DFT results

formula  symmetry  theory  result
Ag2LaKTe4  I4mm, No. 107  r2SCAN+rVV10  volume of the conventional unit cell 468.6 Å³; number of atoms in the cell 16; volume per atom 29.29 Å³
Zn3Mg2Se5  I-4m2, No. 119  PET-OMAD-S (machine-learned potential)  volume of the conventional unit cell 476.8 Å³; number of atoms in the cell 20
Ga3RuY3Ge2  P-62m, No. 189  HSE06  volume of the conventional unit cell (9 atoms) 177.1 Å³
ilmenite-type manganese metastannate  -  r2SCAN+U  unit cell volume (hexagonal axes, 30 atoms) 363.0 Å³
B4P2AsSb  P3m1, No. 156  PBEsol  unit cell volume (Z = 1) 108.2 Å³
Y10Ge3As3  P-62m, No. 189  r2SCAN  volume of the unit cell 393.3 Å³; number of formula units Z 1
LiCaSr  P4/nmm, No. 129  HSE06  unit cell volume 252.5 Å³; number of atoms in the cell 6
MgCaAsI  P3m1, No. 156  HSE06+D3  unit cell volume 113.3 Å³; number of atoms in the cell 4
In5BN5P  Cm  r2SCAN  unit-cell volume (Z = 2) 370.0 Å³
hcp iron  -  SevenNet-l3i5 (machine-learned potential)  conventional cell volume 20.55 Å³; number of atoms in the cell 2
Ta5Ru  Cmmm  r2SCAN  unit cell volume (12 atoms) 205.5 Å³
In5PN2Sb2  C2/m, No. 12  PBEsol  cell volume V 400.1 Å³; number of atoms in the cell 20; volume per atom 20.00 Å³
GaAlAs2  P4/mmm, No. 123  WC  cell volume (4 atoms) 74.12 Å³; volume per atom 18.53 Å³
PbAl2CaSi  P3m1, No. 156  PBE  unit-cell volume (Z = 1) 122.1 Å³
Ra2SrI6  I4/mmm  r2SCAN+rVV10  unit cell volume 849.8 Å³; number of atoms in the cell 18
iron(II) titanate  P42/nmc, No. 137  r2SCAN+U  volume of the unit cell (40 atoms) 409.6 Å³
Mo13Nb3  Amm2, No. 38  CHGNet 0.3.0 (machine-learned potential)  conventional cell volume 520.6 Å³; number of atoms in the cell 32
B1 strontium oxide  -  PBE+D3(BJ)  conventional cell volume 137.3 Å³; number of atoms in the cell 8
NaLuP2S6  C2  r2SCAN+rVV10  volume of the unit cell (Z = 2) 460.2 Å³
HfTe2Se  Pm, No. 6  r2SCAN+D3(BJ)  unit cell volume (8 atoms) 220.3 Å³
AgBa  P63/mmc, No. 194  r2SCAN+rVV10  volume of the unit cell (8 atoms) 327.8 Å³; volume per atom 40.97 Å³
LuB3O6  R3, No. 146  r2SCAN  volume of the conventional unit cell (hexagonal axes) 237.9 Å³; number of atoms in the cell 30
Al3CuAg2  P-3m1, No. 164  LDA  unit-cell volume (Z = 1) 88.16 Å³; volume per atom 14.69 Å³
SnMgP2  P-4m2, No. 115  r2SCAN  conventional cell volume 99.60 Å³; number of atoms in the cell 4
Hg3Mg5  P63/mcm, No. 193  r2SCAN  cell volume (16 atoms) 345.0 Å³; volume per atom 21.56 Å³
In4S5Te  C2/m  r2SCAN+rVV10  unit-cell volume (20 atoms) 484.6 Å³
wurtzite CuI  P63mc  r2SCAN  unit-cell volume 109.3 Å³; number of formula units Z 2; volume per atom 27.33 Å³
Bi2Ba2O7  Imma, No. 74  r2SCAN  unit cell volume (44 atoms) 725.5 Å³; volume per atom 16.49 Å³
tetragonal Mn2B  I4/mcm  MACE-MPA-0 (a learned potential that was trained on PBE), at its own relaxed structure and not DFT's  unit cell volume 106.3 Å³; number of formula units Z 4
Tl2ZnSiSe4  I-42m, No. 121  PBEsol  unit-cell volume 398.4 Å³; number of formula units Z 2
NbO5As  P4/n, No. 85  r2SCAN  unit cell volume 176.3 Å³; number of formula units Z 2; volume per atom 12.59 Å³
In2LaNaI6  R3, No. 146  HSE06  cell volume (hexagonal axes) 1392 Å³; number of formula units Z 3